First-principles data

Formula & Space group & Theory & Remark & Result \\
\hline
trigonal CrGa$_2$O$_4$ & P$\bar{3}$m1 & LDA+U & another spin order may be lower & magnetic moment per formula unit 3.50 μB \\
rhombohedral CrRuCo$_4$Al$_2$ & R$\bar{3}$m & PBEsol+SOC & another spin order may be lower & magnetic moment 7.59 μB/formula unit \\
T′-La$_2$CuO$_4$ & I4/mmm & r2SCAN & - & net moment m per formula unit 0.00 μB \\
MnPt6Ni5 & P2/m & PBEsol & another spin order may be lower & magnetic moment 6.75 μB per formula unit \\
hexagonal Zr$_2$TiO$_3$ & P$\bar{6}$ & r2SCAN & - & total magnetic moment per formula unit 0.00 μB \\
monoclinic Ba$_7$YW$_8$O$_{32}$ & C2 & B3LYP & the magnetic order is undecided & net moment m per formula unit 1.00 μB \\
monoclinic Ba$_3$GeSi$_2$O$_9$ & Cm & r2SCAN & - & total spin moment per formula unit 0.00 μB \\
tetragonal copper metaborate & I-42d, no. 122 & r²SCAN+U & - & total spin moment 0.67 μB/formula unit \\
monoclinic GeNbTe$_6$ & C2/m & r²SCAN+rVV10 & - & total spin moment per formula unit 0.00 μB \\
triclinic Lu$_8$YAl$_7$O$_{24}$ & P$\bar{1}$ & PBE0 & - & magnetic moment 0.00 μB/formula unit \\
rhombohedral Cu$_3$ScCl$_6$ & R$\bar{3}$ & r2SCAN & - & total magnetic moment 0.00 μB per formula unit \\
orthorhombic RhO(OH) & Pmn2$_1$ & PBE+D3 & - & net magnetic moment 0.00 μB/formula unit \\
tetragonal Na$_3$VS$_4$ & P$\bar{4}$2$_1$c & PBE & - & net moment per formula unit 0.00 μB \\
PbVO2H & P4/mmm & PBEsol+U & - & magnetic moment per formula unit 0.00 μB \\
rhombohedral Ca3SiO5 & R3m & r2SCAN & - & total magnetic moment 0.00 μB per formula unit \\
rhombohedral FeF3 & R-3c & PBEsol & not the ground state & net moment m per formula unit 5.00 μB \\